Computed values

According to DFT-r2SCAN, tetragonal Y-Pd-Ga compound Y2PdGa (P4/mmm) has a conventional cell volume of 88.56 Å³ and a number of atoms in the cell of 4. According to MS-B86bl, hexagonal Be-Nb compound Be2Nb (P6/mmm) has a cell volume V (Z = 1) of 34.99 Å³ and a volume per atom of 11.66 Å³. At the r2SCAN+rVV10 level, hexagonal K-Ca-Bi compound KCaBi (P63/mmc) shows a conventional cell volume of 198.5 Å³, a number of formula units Z of 2 and a volume per atom of 33.09 Å³. According to DFT (LDA), tetragonal W-Ta-Mo compound W2TaMo3 (P4mm) has a unit-cell volume (Z = 1) of 92.81 Å³. At the DFT (LDA) level, cubic CsVN2 (cesium vanadium nitride) (Fd-3m) shows a volume of the conventional unit cell (Z = 8) of 555.6 Å³ and a volume per atom of 17.36 Å³. According to rVV10, orthorhombic AlBN2 (Amm2) has a unit cell volume of 275.1 Å³, a number of atoms in the cell of 24 and a volume per atom of 11.46 Å³. According to DFT-r2SCAN, PrTaO4 (P21/c) has a volume of the unit cell of 322.8 Å³ and a number of atoms in the cell of 24. According to SevenNet-0 (machine-learned potential), orthorhombic BiTaTe4 (bismuth tantalum telluride) (Pmn21) (remark: doubtful: it relaxed to a cell whose proportions differ from the given one's by over 8%) has a unit cell volume (Z = 2) of 435.2 Å³. According to DFT-r2SCAN, hexagonal Pd-Au compound PdAu15 (P-6m2) has a unit-cell volume (Z = 1) of 278.7 Å³. According to DFT-r2SCAN, tetragonal K6Zn2O5 (potassium zinc oxide) (I-42m) has a volume of the conventional unit cell of 490.1 Å³ and a number of formula units Z of 2. According to DFT-PBE, CaC2-I has a volume of the unit cell (6 atoms) of 97.05 Å³. According to HISS, CuCd2InSe4 (Cm) has a volume of the unit cell of 424.5 Å³ and a number of formula units Z of 2.